Simulation summary

formula & space group & system & functional & remark & result \\
\hline
B$_{6}$Ge$_{2}$O$_{16}$Sr$_{3}$ & P$\bar{1}$, triclinic & O-site N ($\mathrm{N_{O}}$), 2i site at (0.29, 0.96, 0.69) & r2SCAN with HSE06 band edges & - & E(+/0) - E$_{VBM}$ 1.25 eV; E$_{CBM}$ - E(+/0) 5.36 eV; E(0/-) - E$_{VBM}$ 2.47 eV; E$_{CBM}$ - E(0/-) 4.14 eV \\
periclase (MgO) & - & Ti–vacancy defect pair ($\mathrm{Ti_{Mg}}$–$\mathrm{V_{Mg}}$) & HSE06 & - & E(2+/+) - E$_{VBM}$ 0.06 eV; E$_{CBM}$ - E(2+/+) 6.48 eV; E(+/0) - E$_{VBM}$ 0.43 eV; E$_{CBM}$ - E(+/0) 6.11 eV; E(0/-) - E$_{VBM}$ 3.98 eV; E$_{CBM}$ - E(0/-) 2.56 eV \\
a-O$_{0.6364}$La$_{0.1818}$Si$_{0.1818}$ & - & O self-interstitial ($\mathrm{O_{i}}$), site-to-site average & HSE06 & this method failed its lab check; a learned potential made the glass & E(0/-) - E$_{VBM}$ 2.61 eV; E$_{CBM}$ - E(0/-) 3.23 eV; E(-/2-) - E$_{VBM}$ 1.68 eV; E$_{CBM}$ - E(-/2-) 4.15 eV \\
2H-Se$_{2}$W & - & Se-site Sn ($\mathrm{Sn_{Se}}$) & DD-RSH-CAM & - & E(+/0) - E$_{VBM}$ 0.12 eV; E$_{CBM}$ - E(+/0) 1.39 eV; E(0/-) - E$_{VBM}$ 0.70 eV; E$_{CBM}$ - E(0/-) 0.82 eV; E(-/2-) - E$_{VBM}$ 1.15 eV; E$_{CBM}$ - E(-/2-) 0.37 eV \\
AuBaLaSe$_{2}$Te & Cmcm, orthorhombic & Te-site F ($\mathrm{F_{Te}}$) & HSE06 & - & E(+/-) - E$_{VBM}$ 0.97 eV; E$_{CBM}$ - E(+/-) 0.80 eV \\
RbS$_{2}$Sb & P$\bar{1}$, triclinic & H interstitial defect ($\mathrm{H_{i}}$) & DD-RSH-CAM & - & E(+/-) - E$_{VBM}$ 2.06 eV; E$_{CBM}$ - E(+/-) 1.20 eV \\
monoclinic Ho3PrS6 & #11 & hydrogen interstitial defect (H_i) & r2SCAN with HSE06 band edges & 4f levels left out & E(+/-) - E$_{VBM}$ 1.44 eV; E$_{CBM}$ - E(+/-) 0.35 eV \\
La$_{2}$O$_{6}$PdZn & P2$_{1}$/c, monoclinic & O-site F ($\mathrm{F_{O}}$), Wyck. 4e, frac. coords [0.34, 0.21, 0.05] & HSE06 & - & E(+/0) - E$_{VBM}$ 1.83 eV; E$_{CBM}$ - E(+/0) 1.11 eV; E(0/-) - E$_{VBM}$ 2.78 eV; E$_{CBM}$ - E(0/-) 0.16 eV \\
B$_{4}$O$_{7}$Pb & Pmn2$_{1}$, orthorhombic & B-site Ge ($\mathrm{Ge_{B}}$), at (0.12, 0.67, 0.49) on the 4b Wyckoff position & r2SCAN with HSE06 band edges & further charges may be stable & E(+/-) - E$_{VBM}$ 4.07 eV; E$_{CBM}$ - E(+/-) 1.56 eV; E(-/3-) - E$_{VBM}$ 5.57 eV \\
δ-O$_{3}$SiSr & - & Si-site vacancy ($\mathrm{V_{Si}}$), 2i site at (0.38, 0.66, 0.71) & HSE06 & - & E(2+/+) - E$_{VBM}$ 0.89 eV; E$_{CBM}$ - E(2+/+) 5.30 eV; E(-/2-) - E$_{VBM}$ 3.07 eV; E$_{CBM}$ - E(-/2-) 3.12 eV \\
hafnon (HfO$_{4}$Si) & - & F–H defect pair ($\mathrm{F_{O}}$–$\mathrm{H_{i}}$) & r2SCAN & the host may rearrange around F_O–H_i(-2); some electrons of F_O–H_i(-4) may be the host's own & E(2-/4-) - E$_{VBM}$ 6.01 eV \\
YScO2Se & P21/m & Zr on Y's site & r2SCAN with HSE06 band edges & further charges may be stable & E(+/0) - E$_{VBM}$ 2.58 eV; E$_{CBM}$ - E(+/0) 0.67 eV \\
Ba$_{4}$O$_{9}$Ta$_{2}$ & P6$_{3}$/m, hexagonal & O-site Cl ($\mathrm{Cl_{O}}$), 12i site at (0.11, 0.36, 0.61) & DD-RSH-CAM & further charges may be stable & E(+/0) - E$_{VBM}$ 5.43 eV; E$_{CBM}$ - E(+/0) 1.70 eV; E(0/-) - E$_{VBM}$ 6.10 eV; E$_{CBM}$ - E(0/-) 1.03 eV \\
chalcopyrite AlAs$_{2}$In & - & In-site Sn ($\mathrm{Sn_{In}}$) & HSE06 & further charges may be stable & E(+/0) - E$_{VBM}$ 1.64 eV; E$_{CBM}$ - E(+/0) 0.00 eV \\
AgK$_{2}$O$_{9}$Sb$_{3}$ & Pn$\bar{3}$, cubic & Ag-site vacancy ($\mathrm{V_{Ag}}$) & r2SCAN with HSE06 band edges & further charges may be stable & E(0/-) - E$_{VBM}$ 1.22 eV; E$_{CBM}$ - E(0/-) 1.70 eV \\
a-O$_{0.75}$W$_{0.25}$ & - & W-site Re ($\mathrm{Re_{W}}$), site-to-site average & HSE06 & this method failed its lab check; a learned potential made the glass; the carrier often lies away from the defect & E(-/2-) - E$_{VBM}$ 3.44 eV; E$_{CBM}$ - E(-/2-) 0.32 eV; E(2-/3-) - E$_{VBM}$ 3.67 eV; E$_{CBM}$ - E(2-/3-) 0.10 eV; E(0/2-) - E$_{VBM}$ 3.37 eV; E$_{CBM}$ - E(0/2-) 0.40 eV \\
BeHgS$_{2}$ & Pna2$_{1}$, orthorhombic & S-site N ($\mathrm{N_{S}}$), on the 4a site, fractional coordinates 0.11, 0.16, 0.6 & r2SCAN with HSE06 band edges & - & E(+/-) - E$_{VBM}$ 0.59 eV; E$_{CBM}$ - E(+/-) 1.99 eV \\
BaSm2PtO5 & P4/mbm & Pt vacancy & r2SCAN with HSE06 band edges & further charges may be stable; 4f levels left out & E(2+/0) - E$_{VBM}$ 0.23 eV; E$_{CBM}$ - E(2+/0) 3.67 eV; E(0/2-) - E$_{VBM}$ 0.47 eV; E$_{CBM}$ - E(0/2-) 3.43 eV \\
Au$_{2}$BaO$_{8}$Sr$_{4}$ & I4/mmm, tetragonal & Sr-site vanadium & r2SCAN with HSE06 band edges & - & E(3+/+) - E$_{VBM}$ 0.56 eV; E$_{CBM}$ - E(3+/+) 2.46 eV; E(+/0) - E$_{VBM}$ 1.79 eV; E$_{CBM}$ - E(+/0) 1.23 eV \\
T2-Al$_{2}$C$_{2}$Mg & - & C-site vacancy ($\mathrm{V_{C}}$) & HSE06 & - & E(-/2-) - E$_{VBM}$ 2.20 eV; E$_{CBM}$ - E(-/2-) 0.29 eV \\
BaAg2SnSeS3 & P1 & Ba vacancy & DD-RSH-CAM & - & E(0/-) - E$_{VBM}$ 0.04 eV; E$_{CBM}$ - E(0/-) 1.65 eV; E(-/2-) - E$_{VBM}$ 0.17 eV; E$_{CBM}$ - E(-/2-) 1.52 eV \\
bixbyite In$_{2}$O$_{3}$ & Ia$\bar{3}$, cubic & Sn–O defect pair ($\mathrm{Sn_{In}}$–$\mathrm{O_{i}}$) & PBE0 & - & E(+/-) - E$_{VBM}$ 2.45 eV \\
tetragonal scheelite BiO$_{4}$V & - & vanadium self-interstitial & HSE06 & - & E(2+/0) - E$_{VBM}$ 2.24 eV; E$_{CBM}$ - E(2+/0) 1.05 eV; E(0/-) - E$_{VBM}$ 2.68 eV; E$_{CBM}$ - E(0/-) 0.61 eV \\
Ba$_{2}$HfO$_{6}$Ti & P4mm, tetragonal & Hf-site Fe ($\mathrm{Fe_{Hf}}$) & r2SCAN with HSE06 band edges & - & E(2+/+) - E$_{VBM}$ 0.64 eV; E$_{CBM}$ - E(2+/+) 3.42 eV; E$_{CBM}$ - E(+/0) 2.89 eV \\
anatase O$_{2}$Ti & - & Mg–vacancy defect pair ($\mathrm{Mg_{Ti}}$–$\mathrm{V_{O}}$) & HSE06 & Mg_Ti–v_O(+2) is lower with its parts further apart; the host may rearrange around Mg_Ti–v_O(+2) & E(2+/0) - E$_{VBM}$ 1.03 eV; E$_{CBM}$ - E(2+/0) 2.62 eV \\
CuPt-ordered AsIn$_{2}$P & R3m, rhombohedral & As-site C ($\mathrm{C_{As}}$) & HSE06 & - & E(0/-) - E$_{VBM}$ 0.02 eV; E$_{CBM}$ - E(0/-) 0.81 eV \\
BiSiTe$_{3}$ & R$\bar{3}$, rhombohedral & Bi-site vacancy ($\mathrm{V_{Bi}}$) & r2SCAN+rVV10 with HSE06 band edges & further charges may be stable; From another starting structure this defect rearranged the whole cell, so a lower form exists, its energies are upper limits, and its levels may be wrong & E(2-/3-) - E$_{VBM}$ 0.15 eV; E$_{CBM}$ - E(2-/3-) 1.09 eV \\
Cs$_{2}$O$_{9}$P$_{2}$U & Pmmn, orthorhombic & Cs-site Ba ($\mathrm{Ba_{Cs}}$), Wyck. 4e, frac. coords [0.25, 0.07, 0.48] & HSE06 & further charges may be stable & E(+/0) - E$_{VBM}$ 3.32 eV; E$_{CBM}$ - E(+/0) 1.03 eV \\
CdMg$_{2}$O$_{4}$Zn & I$\bar{4}$2m, tetragonal & O-site N ($\mathrm{N_{O}}$) & r2SCAN with HSE06 band edges & - & E(+/0) - E$_{VBM}$ 0.91 eV; E$_{CBM}$ - E(+/0) 2.08 eV; E(0/-) - E$_{VBM}$ 2.20 eV; E$_{CBM}$ - E(0/-) 0.79 eV \\
Ac3Si2S8I & C2/c & P on Si's site & r2SCAN+rVV10 with HSE06 band edges & further charges may be stable & E(+/-) - E$_{VBM}$ 2.60 eV; E$_{CBM}$ - E(+/-) 1.41 eV; E(-/3-) - E$_{VBM}$ 3.35 eV; E$_{CBM}$ - E(-/3-) 0.66 eV \\
monoclinic HfO2 & P21/c & Ca on Hf's site next to interstitial Cu & r2SCAN & - & E(+/0) - E$_{VBM}$ 0.80 eV; E(0/-) - E$_{VBM}$ 2.27 eV; E(-/3-) - E$_{VBM}$ 4.35 eV \\
NaP$_{2}$RbZn$_{2}$ & P$\bar{3}$m1, trigonal & Na-site Mg ($\mathrm{Mg_{Na}}$) & r2SCAN with HSE06 band edges & further charges may be stable & E(+/0) - E$_{VBM}$ 1.59 eV; E$_{CBM}$ - E(+/0) 0.02 eV \\